DFT results

compound  space group  method  volume of the unit cell [Å³]  number of formula units Z  volume per atom [Å³]
orthorhombic Ca3Au2Bi2  Immm  r2SCAN  400.8  2  28.63